Simulation summary

- monoclinic U₂N₃I₃ (Pm, no. 6): rVV10 net magnetic moment 0.20 μB per formula unit
- trigonal La₂SiCl₂ (P3̄m1, no. 164): DFT (r2SCAN) net magnetic moment 0.00 μB per formula unit
- hexagonal YMgPt (P6̄2m, no. 189): DFT (r2SCAN) magnetic moment per formula unit 0.00 μB
- tetragonal SrMn₂Si₂ (I4/mmm, no. 139): DFT (r2SCAN) net moment 0.00 μB/formula unit
- tetragonal Na₃Mn₂NiAs₃ (P4/nmm, no. 129): DFT (r2SCAN) net magnetic moment 0.00 μB/formula unit
- tetragonal Zr₂Ni₂Sn (P4₂/mnm, no. 136): DFT (r2SCAN) magnetic moment 0.00 μB/formula unit
- Sr2OI2 (Ibam): DFT (PBE) total magnetic moment 0.00 μB per formula unit
- orthorhombic CoCu (Cmmm, no. 65): DFT (LDA) (remark: another spin order may be lower) net magnetisation per formula unit 1.49 μB
- hexagonal Ba₂SnGeO₆ (P6₃/mmc, no. 194): DFT (r2SCAN) net moment 0.00 μB/formula unit
- monoclinic Rb₄V₂O₇ (C2/m, no. 12): r2SCAN+U total spin moment 0.00 μB/formula unit
- orthorhombic FeBr₄ (Cmmm, no. 65): DFT (LDA) net magnetisation per formula unit 0.00 μB
- B2 FeCo: DFT (PBE) net magnetisation per formula unit 4.49 μB
- monoclinic Al₂HfSe₅ (C2/m, no. 12): r2SCAN+rVV10 total magnetic moment 0.00 μB/formula unit
- Tb18DyOs35Si36 (C2): DFT (r2SCAN) (remark: 4f moments left out) net magnetisation per formula unit 0.00 μB
- tetragonal Cu₃SiTe₄ (I4̄2m, no. 121): DFT (r2SCAN) magnetic moment per formula unit 0.00 μB
- tetragonal Pt₂Ni₉Ge (P4/mmm, no. 123): DFT (r2SCAN) magnetic moment per formula unit 6.12 μB
- CuAlF5 (Immm): rSCAN (remark: other calculations of this phase find no net moment) net magnetic moment 1.00 μB per formula unit
- monoclinic MgTi₂O₅ (C2/c, no. 15): DFT (r2SCAN) magnetic moment per formula unit 0.00 μB
- orthorhombic SrRhGa₄ (Pmma, no. 51): DFT (r2SCAN) magnetic moment per formula unit 0.00 μB
- hexagonal CaPd₂Al₃ (P6/mmm, no. 191): DFT (r2SCAN) magnetic moment per formula unit 0.00 μB
- Tl2MoO4 (C2): DFT (r2SCAN) net moment 0.00 μB/formula unit
- rhombohedral LaAg₆F₁₂ (R3̄, no. 148): DFT (r2SCAN) net moment per formula unit 3.00 μB
- monoclinic CaMg₂Ga₂N₄ (Cm, no. 8): r2SCANh net magnetic moment 0.00 μB per formula unit
- rhombohedral RbCd(NO₂)₃ (R3, no. 146): hybrid DFT (HSE06) total spin moment per formula unit 0.00 μB
- tetragonal Ta₄NbRu₅ (P4/mmm, no. 123): DFT (r2SCAN) magnetic moment 0.25 μB/formula unit
- tetragonal Ir₄CuGa₃ (I4/mmm, no. 139): DFT (r2SCAN) magnetic moment 0.00 μB/formula unit
- cubic MnCo₃ (Pm3̄m, no. 221): DFT (PBE) magnetic moment per formula unit 1.42 μB
- orthorhombic MnTa (Pmmn, no. 59): DFT (PBE) (remark: not the ground state; doubtful) total magnetic moment 2.43 μB/formula unit
- HfZnMn (I4mm): DFT (LDA) total magnetic moment 0.00 μB/formula unit
- trigonal BaMn₂Bi₂ (P3̄m1, no. 164): SCAN (remark: not the ground state) total spin moment per formula unit 9.92 μB
- tetragonal TeSeO₄ (P4₂/m, no. 84): r2SCAN+D4 magnetic moment 0.00 μB/formula unit
- CaYNi2H6 (Fm-3m): DFT (PBEsol) net magnetisation per formula unit 0.00 μB